DFT results

LAK predicts that orthorhombic PtCs<sub>2</sub>Cl<sub>2</sub>Br<sub>2</sub> in #25 has a volume of the conventional unit cell of 275.8 Å³, a number of atoms in the cell of 7 and a volume per atom of 39.40 Å³.
r2SCANh gives orthorhombic Al<sub>2</sub>Fe<sub>3</sub>Si<sub>4</sub> in #63 a volume of the conventional unit cell of 432.4 Å³ and a number of formula units Z of 4.